{"compound": "BiRhRuO6", "space_group": "C2", "method": "r2SCAN+rVV10", "conventional cell volume [Å³]": 415.8, "number of formula units Z": 4, "volume per atom [Å³]": 11.55}
{"compound": "Ge5Si4C", "space_group": "Imm2", "method": "PBEsol", "cell volume V (Z = 2) [Å³]": 378.5}
{"compound": "Y2MgNiO6", "space_group": "P2_1/c", "method": "r2SCAN+U", "unit-cell volume (Z = 2) [Å³]": 213.2, "volume per atom [Å³]": 10.66}
{"compound": "FePt2Mn", "space_group": "Pmmm", "method": "r2SCAN", "remark": "not the ground state", "volume of the conventional unit cell (4 atoms) [Å³]": 57.93, "volume per atom [Å³]": 14.48}
{"compound": "AgHgAl2O4", "space_group": "P-6m2", "method": "MACE-MPA-0 (machine-learned potential)", "volume of the unit cell (Z = 1) [Å³]": 97.67}
{"compound": "Sr2HfZrO6", "space_group": "Cm", "method": "SevenNet-0 (machine-learned potential)", "volume of the conventional unit cell (20 atoms) [Å³]": 313.2}
{"compound": "Sr3Th2Sn2As6", "space_group": "P-3m1", "method": "HSEsol", "volume of the unit cell (Z = 1) [Å³]": 365.3, "volume per atom [Å³]": 28.10}
{"compound": "Fe3Al2Ge", "space_group": "P-3m1", "method": "PET-OMat-S (machine-learned potential)", "cell volume V [Å³]": 70.67, "number of formula units Z": 1}
{"compound": "OsO3", "space_group": "P6/mmm", "method": "HISS", "unit-cell volume (Z = 1) [Å³]": 39.50, "volume per atom [Å³]": 9.875}
{"compound": "Sr3SO6", "space_group": "R-3", "method": "r2SCAN", "cell volume V (hexagonal axes) [Å³]": 384.3, "number of atoms in the cell": 30, "volume per atom [Å³]": 12.81}
{"compound": "Cd7S4TeSe2", "space_group": "Cm", "method": "PBEsol", "volume of the conventional unit cell (28 atoms) [Å³]": 751.7}
{"compound": "BaGeZr2O6", "space_group": "Pmm2", "method": "PBEsol", "cell volume V [Å³]": 143.0, "number of atoms in the cell": 10}
{"compound": "TmFeO3", "space_group": "Pnma", "method": "r2SCAN+U", "unit-cell volume (Z = 4) [Å³]": 219.2, "volume per atom [Å³]": 10.96}
{"compound": "anatase TiO2", "space_group": "I41/amd", "method": "PBE", "unit cell volume (12 atoms) [Å³]": 140.7}
{"compound": "TiMo3CN3", "space_group": "P3m1", "method": "r2SCAN", "volume of the conventional unit cell (8 atoms) [Å³]": 80.30}
{"compound": "YBiTeI", "space_group": "R-3m", "method": "r2SCAN+rVV10", "conventional cell volume (hexagonal axes, Z = 6) [Å³]": 907.2}
{"compound": "TaMo", "space_group": "Cmmm", "method": "LDA", "cell volume [Å³]": 64.27, "number of atoms in the cell": 4}
{"compound": "KLiNb2O6", "space_group": "R3", "method": "MACE-MPA-0+D3(BJ) (machine-learned potential)", "remark": "doubtful: it relaxed to a cell whose proportions differ from the given one's by over 8%", "unit cell volume (hexagonal axes) [Å³]": 430.9, "number of formula units Z": 3}
{"compound": "CaPt", "space_group": "P6_3/mmc", "method": "r2SCAN", "volume of the unit cell (4 atoms) [Å³]": 96.28}
{"compound": "TiIrSi2", "space_group": "Pmc2_1", "method": "PET-OMAD-S (machine-learned potential)", "unit cell volume (Z = 2) [Å³]": 111.2, "volume per atom [Å³]": 13.90}
{"compound": "Na4AlTiGe2O8(PO4)", "space_group": "Cc", "method": "r2SCAN", "unit cell volume [Å³]": 1005, "number of formula units Z": 4}
{"compound": "RbNi2In9", "space_group": "P6/mmm", "method": "r2SCAN+rVV10", "volume of the unit cell (12 atoms) [Å³]": 284.6}
{"compound": "Cs2AgSbCl6 double perovskite", "space_group": "Fm-3m", "method": "optB86b-vdW", "cell volume V [Å³]": 1207, "number of formula units Z": 4}
{"compound": "CdZn2SSe2", "space_group": "I-4m2", "method": "PBEsol", "conventional cell volume [Å³]": 276.0, "number of formula units Z": 2}